Task: estimate the r2SCAN+rVV10 result for a Pb(111)/NbN(110) (rock salt type) stack.
Answer: interfacial distance 2.47 Å

Task: estimate the r2SCAN+rVV10 result for Cu3Au(111) on YOF(0001) (rhombohedral oxyfluoride structure).
Answer: interfacial distance 2.71 Å

Task: estimate the r2SCAN+rVV10 result for a Bi(0001)/AlN(11−20) (wurtzite type) stack.
Answer: interfacial distance 2.62 Å

Task: estimate the r2SCAN+rVV10 result for an Ir(001)/Si-terminated La2SiO5(010) (X1 oxyorthosilicate type) stack.
Answer: interfacial distance 1.98 Å

Task: estimate the r2SCAN+rVV10 result for an Ir(111)/CaWO4(001) (scheelite type) stack.
Answer: interfacial distance 2.28 Å

Task: estimate the r2SCAN+rVV10 result for Au(111) on HfO2(110) (polar orthorhombic hafnia structure).
Answer: interfacial distance 2.34 Å

Task: estimate the r2SCAN+rVV10 result for Pt3Sn(111) on AlPO4(10−12) (berlinite structure).
Answer: interfacial distance 2.26 Å

Task: estimate the r2SCAN+rVV10 result for Cu3Au(111) on SiO2(001) (α-cristobalite structure).
Answer: interfacial distance 1.59 Å

Q: What does r2SCAN+rVV10 give for a RuAl(110)/YF3(001) (β-YF3 type) stack?
A: The interfacial distance is 1.97 Å.

Task: estimate the r2SCAN+rVV10 result for a Pd(111)/SrO(001) (rock salt type) stack.
Answer: interfacial distance 2.53 Å

Task: estimate the r2SCAN+rVV10 result for a Pd(111)/CaTiO3(001) (orthorhombic perovskite type) stack.
Answer: interfacial distance 1.94 Å

Q: What does r2SCAN+rVV10 give for a Zr(0001)/SnO(001) (litharge type) stack?
A: The interfacial distance is 2.61 Å.